Calculated properties

[DFT (r2SCAN)] Mg2Si5N8 (Cc), at 300 K: ω at 50% κph accumulation (100 nm grains) = 114 1/cm, ω at 90% κph accumulation (100 nm grains) = 448 1/cm
[DFT (r2SCAN)] Co3 Ta2 Zn2 (R-3m): electronic density of states N(EF) with SO coupling = 0.35 per eV per atom, cohesive energy with SOC = 4.64 eV/atom
[DFT (r2SCAN)] Mg3Hf2ZrN6 (C2/m), (131) surface, ending in Mg3Hf2ZrN6 over Mg3Hf2ZrN6: N surface-atom displacement along the outward normal, referenced to the slab center = -0.02 Å, Mg surface-atom displacement along the outward normal, referenced to the slab center = -0.05 Å, Hf surface-atom displacement along the outward normal, referenced to the slab center = -0.08 Å, Zr surface-atom displacement along the outward normal, referenced to the slab center = -0.04 Å
[r2SCAN+rVV10] Cs2 Cu1 I8 (P-1): valence-band separation Ev1 − Ev2 within the VBM spin channel = 0.17 eV
[rVV10] Cl3 V1 (C2/m): D(E) averaged from about 0.2 eV below to about 0.2 eV above EF = 0.846 states/eV per atom, spin polarisation of the electronic states near the Fermi level = 100 %, largest on-site spin moment = 1.780 Bohr magnetons
[hybrid DFT (HSE06)] H8 Se3 Sr8 Te1 (C2/m): crystal density = 4.267 g/cc, mean NN distance = 2.628 Å, length of lattice vector a = 11.36 Å, length of lattice vector b = 11.36 Å, length of lattice vector c = 7.066 Å, ∠(a, c) of the conventional cell = 113.6 degrees
[HSEsol] Al2 Au6 Cu1 (Fmmm), (010) surface plane, 11.2 Å thick film: theoretical VBM–CBM gap = 0.00 eV
[DFT (r2SCAN)] Ga3 Ni2 Rh1 Zr3 (P-62m): unscreened Drude plasma energy = 2.77 eV, lowest principal unscreened plasma frequency = 1.21 eV, energy of the lowest plasmon mode = 16.41 eV, absorptance averaged over the solar spectrum in the opaque limit = 47 %, fraction of daylight transmitted by a 10-nm-thick film = 16 %, hyperbolic bandwidth = 0.14 eV
[SevenNet-0 (machine-learned potential)] Al1 C2 Ta1 (P4/mmm), keeping the HfAlC₂ lattice: softest optical mode frequency at q = 0 (negative if unstable) = 132.3 1/cm
[r2SCAN+rVV10] Br6 Li1 Rb1 Sr2 (R3): energy above hull (E_hull) = 90 meV per atom, cohesive energy of the solid = 3.66 eV/atom, crystal density = 3.54 g/cc
[DFT (r2SCAN)] Si3 Ti5 (P6₃/mcm) (remark: metallic, and in good metals electrons carry most of the heat): electronic part of the thermal conductivity at room temperature derived from the electrical resistivity via the W–F law = 16 W/mK, K/μ = 1.44, longitudinal sound velocity = 8.06 km s⁻¹, transverse wave speed cT = 4.84 km s⁻¹, mean sound velocity vm = 5.35 km s⁻¹, Debye temperature (ΘD) = 642 K, amorphous limit of the lattice thermal conductivity = 1.6 W/mK [experiment: Debye temperature = 506 K]
[a photodiode's simulation (drift-diffusion, with HSE06's gap and carriers and r2SCAN's spectrum)] Ce1 Cu2 S4 Tl2 (C2/m), wavelength: 850, thickness: 1500, diameter: 30, bias: 3, gap: HSE06, bands: hse06: photodiode quantum efficiency (QE) at 850 nm = 0.00 %, product of 3 dB bandwidth and QE = 0.00 GHz